DFT results

LiSbN2 (space group R-3m) / r²SCAN / volumetric mass density: 5.89 g/cm³ / atomisation energy per atom: 3.48 eV atom⁻¹
TiVC2 (space group P4/mmm) / PBEsol / volumetric mass density: 5.500 g/cm³ / average nearest-neighbor distance: 2.095 Å / unit-cell parameter a: 2.975 Å / lattice constant c: 4.190 Å / average of the 6 shortest interatomic distances from the V site: 2.101 Å